Task: estimate the r2SCAN+U result for tetragonal K₂MnV₂O₇ (space group P4̄2₁m).
Answer: formation energy from the elements -2.4 eV per atom

Task: estimate the HSE06 result for monoclinic Na₂BiAtO₆ (space group P2₁/c).
Answer: calculated E_gap 1.0 eV

Q: What does r2SCAN give for Y8GeAs4S3 (space group R-3m)?
A: The unsigned quadrupole coupling constant (QCC) of S is 2.25 MHz and the highest-frequency S NQR line is 1.13 MHz.

Q: What does r2SCAN give for Ni2CuGa (space group P4/mmm) (on the lattice of Ni2CuSn)?
A: The near-Fermi-level density of states (DOS, window half-width ≈ 0.2 eV) is 0.398 states/eV per atom, the shear modulus (VRH average) is 48.12 GPa, the E_VRH is 122.5 GPa, the C11 is 136.2 GPa, the C12 is 66.24 GPa and the C13 is 71.00 GPa.

Task: estimate the r2SCAN+rVV10 result for tetragonal PrOI (space group P4/nmm) (T = 600 K).
Answer: κ-weighted median phonon group velocity for transport along the least conductive direction 0.80 km/s and median lifetime of the phonons responsible for heat conduction along the hardest heat-flow direction 11 ps

Q: What does DD-RSH-CAM give for As_B in tetragonal B₂AsP (space group P4̄m2)?
A: The double donor level (2+/+) above Ev is 0.93 eV, the double donor level (2+/+) below Ec is 0.86 eV, the donor level (+/0) above Ev is 1.40 eV and the donor level (+/0) below Ec is 0.38 eV.

Task: estimate the HSE06 result for Vac_S in monoclinic Se₂S (space group C2) (remark: From another starting structure this defect rearranged the whole cell, so a lower form exists, its energies are upper limits, and its levels may be wrong).
Answer: donor level (+/0) above Ev 0.44 eV, donor level (+/0) below Ec 1.61 eV, acceptor level (0/-) above Ev 0.91 eV, acceptor level (0/-) below Ec 1.13 eV, double acceptor level (-/2-) above Ev 1.54 eV and double acceptor level (-/2-) below Ec 0.51 eV

Task: estimate the MN12-SX result for NaCl-type MgTe (at 0.5 gigapascals).
Answer: calculated E_gap 1.7 eV
When MgTe (phase not stated) at ambient pressure is measured, the band gap is 3.49 eV.